PBE0 run on monoclinic zirconia, complex of a magnesium-on-zirconium substitution and a titanium-on-zirconium substitution finished: transition level (2-/0) above Ev = 1.73 eV, triple acceptor level (3-/2-) above Ev = 4.64 eV
r2SCAN with HSE06 band edges run on SrLaInO4 in Pca2_1, magnesium-on-indium substitution (remark: further charges may be stable) finished: acceptor level (-/0) above Ev = 0.95 eV, acceptor level (-/0) below Ec = 3.35 eV
HSE run on Ba4SeS3 in Cmmm, Ba vacancy, site 4j at 0 0.25 0.5 (remark: further charges may be stable) finished: transition level (2-/2+) above Ev = 0.93 eV, transition level (2-/2+) below Ec = 2.06 eV
HSE run on 1T-titanium disulfide in P-3m1, interstitial hydrogen atom finished: donor level (0/+) above Ev = 0.62 eV, donor level (0/+) below Ec = 0.00 eV
HSE run on beta-Ga2O3 in C2/m, C on O's site next to Ge on Ga's site finished: donor level (0/+) above Ev = 3.07 eV, donor level (0/+) below Ec = 1.12 eV, acceptor level (-/0) above Ev = 3.41 eV, acceptor level (-/0) below Ec = 0.78 eV
r2SCAN with HSE06 band edges run on cubic Sc2O3 in Ia-3, Cl on O's site finished: donor level (0/+) above Ev = 4.89 eV, donor level (0/+) below Ec = 0.81 eV, acceptor level (-/0) above Ev = 5.18 eV, acceptor level (-/0) below Ec = 0.51 eV
r2SCAN with HSE06 band edges run on Tm4O4(BO3)Cl in P21/c, Be on B's site (remark: 4f levels left out) finished: donor level (0/+) above Ev = 0.65 eV, donor level (0/+) below Ec = 5.88 eV, acceptor level (-/0) above Ev = 1.15 eV, acceptor level (-/0) below Ec = 5.38 eV
DD-RSH-CAM run on wurtzite aluminum nitride in P6_3mc, interstitial tungsten atom (remark: further charges may be stable) finished: transition level (3+/4+) above Ev = 1.67 eV, transition level (3+/4+) below Ec = 4.80 eV, triple donor level (2+/3+) above Ev = 2.52 eV, triple donor level (2+/3+) below Ec = 3.95 eV
DD-RSH-CAM run on TiSnO4 in Cm, antimony-on-tin substitution, site 2a: 0.68 0 0.65 finished: donor level (0/+) above Ev = 3.64 eV, donor level (0/+) below Ec = 1.21 eV
r2SCAN with HSE06 band edges run on IrP2 in P21/c, Se on P's site, site 4e at 0.34 0.62 0.13 (remark: further charges may be stable) finished: donor level (0/+) above Ev = 1.14 eV, donor level (0/+) below Ec = 0.03 eV
HSE run on cubic zinc sulfide, complex of a sodium-on-zinc substitution and an interstitial hydrogen atom finished: transition level (2-/0) above Ev = 2.82 eV, transition level (2-/0) below Ec = 0.56 eV
r2SCAN with HSE06 band edges run on BiGaIr2S6 in P2_1/m, silicon-on-gallium substitution finished: donor level (0/+) above Ev = 1.60 eV, donor level (0/+) below Ec = 0.05 eV, acceptor level (-/0) above Ev = 1.62 eV, acceptor level (-/0) below Ec = 0.02 eV
r2SCAN with HSE06 band edges run on Ag3Sn2Ge3P6 in I-43m, P vacancy finished: acceptor level (-/0) above Ev = 0.02 eV, acceptor level (-/0) below Ec = 0.48 eV, double acceptor level (2-/-) above Ev = 0.09 eV, double acceptor level (2-/-) below Ec = 0.41 eV, triple acceptor level (3-/2-) above Ev = 0.21 eV, triple acceptor level (3-/2-) below Ec = 0.29 eV
HSE run on Ag2MgGeS4 in I-4, antimony-on-germanium substitution finished: donor level (0/+) above Ev = 1.51 eV, donor level (0/+) below Ec = 0.92 eV, acceptor level (-/0) above Ev = 1.91 eV, acceptor level (-/0) below Ec = 0.51 eV
r2SCAN with HSE06 band edges run on HZO in Cmmm, nitrogen-on-oxygen substitution, 4g site at (0.3, 0, 0) finished: acceptor level (-/0) above Ev = 1.79 eV, acceptor level (-/0) below Ec = 3.51 eV
r2SCAN with HSE06 band edges run on cubic antiperovskite Ca3GeO in Pm-3m, interstitial hydrogen atom finished: transition level (-/+) above Ev = 0.35 eV, transition level (-/+) below Ec = 0.14 eV